Computed values

| Formula | Symmetry | Theory | Result |
|---|---|---|---|
| FePd6Ag | P4/mmm, tetragonal | PBE | unit cell volume 122.6 Å³; number of atoms in the cell 8 |
| CsRbMg2Sb2 | P4mm, tetragonal | vdW-DF3-opt1 | unit cell volume 204.6 Å³; number of atoms in the cell 6 |
| YTiF6 | Fm-3m | PBEsol | unit cell volume 560.7 Å³; number of formula units Z 4 |
| SrCa2Ga | P4mm | HSE06 | unit cell volume (Z = 1) 145.7 Å³ |
| η-AuSn4 | Ccce | PBEsol | unit cell volume (Z = 4) 498.1 Å³ |
| CaZnAsH | R-3m, rhombohedral | PBEsol | unit cell volume (hexagonal axes, 24 atoms) 415.2 Å³ |
| SrB6 | Pm-3m, cubic | r²SCAN0 | unit cell volume (Z = 1) 72.94 Å³; volume per atom 10.42 Å³ |
| Y2Ta4Ga3N3 | C2/c, monoclinic | r²SCAN | unit cell volume 725.3 Å³; number of formula units Z 4; volume per atom 15.11 Å³ |
| Y3Au2Zn | P4/mmm | HSE06 | unit cell volume 139.2 Å³; number of formula units Z 1 |
| Zr2Fe3Ni | R-3m, rhombohedral | r²SCAN | unit cell volume (hexagonal axes) 261.2 Å³; number of atoms in the cell 18 |
| orthorhombic tridymite (SiO2) | C2221, orthorhombic | PBE | unit cell volume 375.5 Å³; number of atoms in the cell 24 |
| RbCs4AuP2 | R-3m | PBEsol | unit cell volume (hexagonal axes) 856.3 Å³; number of formula units Z 3 |
| calcite-type FeBO3 | - | MACE-MPA-0 (machine-learned potential) | unit cell volume (hexagonal axes, 30 atoms) 279.0 Å³; volume per atom 9.301 Å³ |
| cubic perovskite CaFeO3 | - | MS-B86bl | unit cell volume 54.24 Å³; number of formula units Z 1 |
| Sn5Sb2Te6Se2 | P-3m1 | r²SCAN+rVV10 | unit cell volume (15 atoms) 460.8 Å³ |
| Sc3AlN4 | Pm, monoclinic | PBEsol | unit cell volume (8 atoms) 99.02 Å³ |
| Sn3PbGe2Si2 | Fmm2, orthorhombic | LDA | unit cell volume (Z = 4) 879.8 Å³ |
| Hf3P | P42/n, tetragonal | r²SCAN | unit cell volume (32 atoms) 603.5 Å³ |
| AlCrP2O2N4 | P21/m, monoclinic | r²SCAN | unit cell volume 181.6 Å³; number of formula units Z 2; volume per atom 9.080 Å³ |
| karrooite (MgTi2O5) | - | PBEsol | unit cell volume 362.0 Å³; number of atoms in the cell 32 |
| TiTaWMo | Pmmm | PET-MAD-S 1.6 (machine-learned potential) | unit cell volume 65.85 Å³; number of formula units Z 1 |
| OsInOCl4 | C2/m, monoclinic | SCAN+rVV10 | unit cell volume 290.4 Å³; number of atoms in the cell 14 |
| SrTi3O4 | Immm, orthorhombic | r²SCAN+U | unit cell volume (Z = 4) 432.0 Å³; volume per atom 13.50 Å³ |
| Mg2CdZnSe4 | I-42m, tetragonal | r²SCAN+rVV10 | unit cell volume 409.9 Å³; number of atoms in the cell 16; volume per atom 25.62 Å³ |
| NbCo2 | I4/mmm | r²SCAN+rVV10 | unit cell volume (6 atoms) 80.04 Å³ |
| scheelite CaWO4 | - | LDA | unit cell volume 292.8 Å³; number of atoms in the cell 24 |
| RaSb2O6 | C2/m, monoclinic | r²SCAN | unit cell volume 295.7 Å³; number of formula units Z 2 |
| GeTe | Pnma | LDA | unit cell volume 203.7 Å³; number of formula units Z 4 |
| SnGeSi6 | Pm, monoclinic | rSCAN | unit cell volume 176.1 Å³; number of formula units Z 1 |
| TaNbP2 | Cm | WC | unit cell volume 250.1 Å³; number of formula units Z 4 |
| HfAgZnIn | P4mm, tetragonal | r²SCAN | unit cell volume 74.07 Å³; number of formula units Z 1 |
| BaSrHfZrO6 | F-43m, cubic | PBE | unit cell volume 588.4 Å³; number of formula units Z 4 |